Computed values

Mg$_{2}$ZrZn$_{6}$ intermetallic (P6/mmm, hexagonal)
functional: SevenNet-l3i5 (machine-learned potential)
unit cell volume (9 atoms): 154.2 Å³

HfSnS$_{4}$ (hafnium tin sulfide) (C2/m, monoclinic)
functional: BEEF-vdW
unit cell volume (12 atoms): 301.1 Å³
volume per atom: 25.09 Å³

LuIn$_{2}$Al intermetallic (P4/mmm, tetragonal)
functional: PW91
unit cell volume (4 atoms): 90.02 Å³

Cu$_{2}$CdSnO$_{4}$ (copper cadmium tin oxide) (C2, monoclinic)
functional: rev-vdW-DF2
unit cell volume (Z = 2): 250.6 Å³

SbS$_{2}$ (C2/m, monoclinic)
functional: SevenNet-0+D3(BJ) (machine-learned potential)
unit cell volume (Z = 8): 526.4 Å³

MnAlSi (manganese aluminum silicide) (I4mm, tetragonal)
functional: r2SCAN
unit cell volume: 71.28 Å³
number of formula units Z: 2

Cu2MnZrO4 (Amm2)
functional: HSE06
unit cell volume (16 atoms): 210.6 Å³
volume per atom: 13.16 Å³

Sr$_{2}$Ag$_{2}$MnO$_{2}$Se$_{2}$ (I4/mmm, tetragonal)
functional: PET-OMat-S (machine-learned potential)
unit cell volume (Z = 2): 346.5 Å³
volume per atom: 19.25 Å³